Computed values

We ran DFT-PBEsol on the cadmium zinc sulfide CdZn3S4 (Amm2, No. 38) and found that its unit cell volume (16 atoms) is 345.3 Å³.
When the titanium iridium oxide TiIrO4 (Cmmm, No. 65) is calculated with DFT-r2SCAN, the unit cell volume is 127.2 Å³, the number of formula units Z is 2 and the volume per atom is 10.60 Å³.
We ran PET-OMat-S (machine-learned potential) on Mn5Sn3 intermetallic (P63/mcm, No. 193) and found that its unit cell volume (16 atoms) is 275.0 Å³ and its volume per atom is 17.18 Å³.
When VAgAl2 intermetallic (P4/mmm, No. 123) is calculated with rMS-RPBEl, the unit cell volume is 61.16 Å³ and the number of atoms in the cell is 4.
We ran PET-OMat-S (machine-learned potential) on Ca2Ag intermetallic (I4/mcm, No. 140) and found that its unit cell volume (12 atoms) is 376.7 Å³ and its volume per atom is 31.39 Å³.
When TiWO5 (Amm2) is calculated with SevenNet-0 (machine-learned potential), the unit cell volume (14 atoms) is 187.7 Å³.
We ran PET-MAD-S 1.6 (machine-learned potential) on Ta4Nb3W3 intermetallic (Amm2, No. 38) and found that its unit cell volume is 348.5 Å³ and its number of formula units Z is 2.
We ran r²SCAN+D3(BJ) on BiSc5Se6Te3 (P3m1, No. 156) and found that its unit cell volume (Z = 1) is 405.6 Å³ and its volume per atom is 27.04 Å³.